Simulation summary

formula  symmetry  system  method  isotropic part of the surface stress tensor (positive for tension) [N/m]
Co₅Si  Pmmn  (130) surface, terminated by Co₅Si over Co₅Si  r2SCAN  3.5